{"formula": "Li₃Ni₄FeO₈ (lithium nickel iron oxide)", "sg": "P1̄", "xc": "r²SCAN+U", "convex hull distance ΔE_hull [meV per atom]": 16, "D_calc [g cm⁻³]": 5.20}
{"formula": "Ba₃Sc₂P₄O₁₆", "sg": "P2₁/c", "xc": "r²SCAN", "convex hull distance ΔE_hull [meV per atom]": 0.0, "cohesive energy [eV atom⁻¹]": 6.09, "D_calc [g cm⁻³]": 4.11}
{"formula": "Rb3Pb2I2Br5", "sg": "I4/mmm", "xc": "r²SCAN+rVV10", "convex hull distance ΔE_hull [meV per atom]": 58, "cohesive energy [eV atom⁻¹]": 2.99, "D_calc [g cm⁻³]": 4.34, "formation energy per atom including spin-orbit coupling [eV atom⁻¹]": -1.358}
{"formula": "Mg₂NbPd₃Sb₃ (magnesium niobium palladium antimonide)", "sg": "Cc", "xc": "r²SCAN", "convex hull distance ΔE_hull [meV per atom]": 0.0, "cohesive energy [eV atom⁻¹]": 3.91, "D_calc [g cm⁻³]": 7.42, "formation energy per atom including spin-orbit coupling [eV atom⁻¹]": -0.597}
{"formula": "CuScSn2S5", "sg": "Cmc21", "xc": "r²SCAN", "convex hull distance ΔE_hull [meV per atom]": 81, "cohesive energy [eV atom⁻¹]": 4.11, "D_calc [g cm⁻³]": 4.18, "formation energy per atom including spin-orbit coupling [eV atom⁻¹]": -0.862}
{"formula": "BaSO₃ (barium sulfite)", "sg": "Pm", "xc": "r²SCAN", "convex hull distance ΔE_hull [meV per atom]": 100, "cohesive energy [eV atom⁻¹]": 5.05, "D_calc [g cm⁻³]": 4.33, "measured": "BaSO3 (monoclinic, P21/m): density 4.44 g/cm³ (298 K)"}
{"formula": "CaMn3(P2O7)2", "sg": "P21/c", "xc": "r²SCAN+U", "convex hull distance ΔE_hull [meV per atom]": 10, "D_calc [g cm⁻³]": 3.51}
{"formula": "CuAg₂CaBa₂F₁₄", "sg": "C2/c", "xc": "r²SCAN", "convex hull distance ΔE_hull [meV per atom]": 42, "cohesive energy [eV atom⁻¹]": 4.08, "D_calc [g cm⁻³]": 5.08}
{"formula": "FeGaIrO₆ (iron gallium iridium oxide)", "sg": "P3̄1c", "xc": "r²SCAN+U", "convex hull distance ΔE_hull [meV per atom]": 88, "D_calc [g cm⁻³]": 7.37, "formation energy per atom including spin-orbit coupling [eV atom⁻¹]": -1.361}
{"formula": "VCa₂O₄Br", "sg": "Pbcm", "xc": "r²SCAN", "convex hull distance ΔE_hull [meV per atom]": 0.0, "cohesive energy [eV atom⁻¹]": 5.69, "D_calc [g cm⁻³]": 3.63}
{"formula": "EuGdCuS3", "sg": "Cmcm", "xc": "r²SCAN", "convex hull distance ΔE_hull [meV per atom]": 0.0, "cohesive energy [eV atom⁻¹]": 5.07, "D_calc [g cm⁻³]": 6.02}
{"formula": "Cs2SnTe3", "sg": "P-1", "xc": "r²SCAN+rVV10", "convex hull distance ΔE_hull [meV per atom]": 5, "cohesive energy [eV atom⁻¹]": 2.97, "D_calc [g cm⁻³]": 4.55, "formation energy per atom including spin-orbit coupling [eV atom⁻¹]": -0.876}
{"formula": "C₈H₆S₂", "sg": "P2₁/c", "xc": "r²SCAN+rVV10", "convex hull distance ΔE_hull [meV per atom]": 193, "cohesive energy [eV atom⁻¹]": 5.04, "D_calc [g cm⁻³]": 1.50}
{"formula": "CsGdCr₂O₈ (cesium gadolinium chromium oxide)", "sg": "P3̄m1", "xc": "r²SCAN", "convex hull distance ΔE_hull [meV per atom]": 0.0, "cohesive energy [eV atom⁻¹]": 5.26, "D_calc [g cm⁻³]": 3.60}
{"formula": "C8H14N4NiO8", "sg": "C2/c", "xc": "r²SCAN+rVV10", "convex hull distance ΔE_hull [meV per atom]": 106, "cohesive energy [eV atom⁻¹]": 4.69, "D_calc [g cm⁻³]": 2.09}
{"formula": "Li₂NaAsS₄", "sg": "I4̄2m", "xc": "r²SCAN", "convex hull distance ΔE_hull [meV per atom]": 0.0, "cohesive energy [eV atom⁻¹]": 3.32, "D_calc [g cm⁻³]": 2.37}
{"formula": "SmTbBr3", "sg": "C2/m", "xc": "r²SCAN+rVV10", "remark": "4f levels left out", "convex hull distance ΔE_hull [meV per atom]": 0.0, "D_calc [g cm⁻³]": 6.05}
{"formula": "CsNiPuS₃ (cesium nickel plutonium sulfide)", "sg": "Cmcm", "xc": "r²SCAN+rVV10", "convex hull distance ΔE_hull [meV per atom]": 0.0, "cohesive energy [eV atom⁻¹]": 4.61, "D_calc [g cm⁻³]": 5.76, "formation energy per atom including spin-orbit coupling [eV atom⁻¹]": -1.504}
{"formula": "CsCrO₃F (cesium fluorochromate)", "sg": "Cc", "xc": "r²SCAN", "convex hull distance ΔE_hull [meV per atom]": 0.0, "cohesive energy [eV atom⁻¹]": 4.47, "D_calc [g cm⁻³]": 3.57}
{"formula": "CsEr₂Cu₃S₅ (cesium erbium copper sulfide)", "sg": "Cmcm", "xc": "r²SCAN", "remark": "4f levels left out", "convex hull distance ΔE_hull [meV per atom]": 0.0, "D_calc [g cm⁻³]": 5.95}
{"formula": "C₁₁H₁₄BCoF₄", "sg": "Cc", "xc": "r²SCAN+rVV10", "convex hull distance ΔE_hull [meV per atom]": 113, "cohesive energy [eV atom⁻¹]": 4.80, "D_calc [g cm⁻³]": 1.73}
{"formula": "V₂Mn₃Si₃O₁₂", "sg": "P1̄", "xc": "r²SCAN+U", "convex hull distance ΔE_hull [meV per atom]": 14, "D_calc [g cm⁻³]": 4.34}
{"formula": "Cu₃ErPb₂Sr₂O₈", "sg": "P4/mmm", "xc": "r²SCAN+U", "remark": "4f levels left out", "convex hull distance ΔE_hull [meV per atom]": 18, "D_calc [g cm⁻³]": 7.85, "net magnetisation without the 4f contribution [μB per formula unit]": 0.00, "formation energy per atom including spin-orbit coupling [eV atom⁻¹]": -1.976}
{"formula": "K₃Mg₂CdF₉ (potassium magnesium cadmium fluoride)", "sg": "P3̄m1", "xc": "r²SCAN", "convex hull distance ΔE_hull [meV per atom]": 10, "cohesive energy [eV atom⁻¹]": 4.27, "D_calc [g cm⁻³]": 3.58}